Nb2PdS6 (space group C2/m, monoclinic), (20-1) face, top layer S, then 2 S | r²SCAN+rVV10 | E_cleav 24.6 meV/Å^2 | tensile surface stress τ averaged over in-plane directions 0.2 N/m
CdCl2-type nickel(II) iodide, (0001) face, top layer I, then Ni | r²SCAN+U+rVV10 | E_cleav 16.1 meV/Å^2 | tensile surface stress τ averaged over in-plane directions 0.0 N/m